First-principles data

Co4LiIn3 (space group P4/mmm)
functional: DFT-r2SCAN
unit cell volume (Z = 1): 114.6 Å³
volume per atom: 14.32 Å³

orthorhombic Bi2SiO5 (space group Cmc2_1)
functional: DFT-r2SCAN
cell volume V: 446.7 Å³
number of atoms in the cell: 32

AuAl (space group P2_13)
functional: DFT-PBEsol
unit cell volume (Z = 4): 130.9 Å³

NaTl4Nb3O14 (space group R-3m)
functional: DFT-r2SCAN
unit cell volume (hexagonal axes, 66 atoms): 872.5 Å³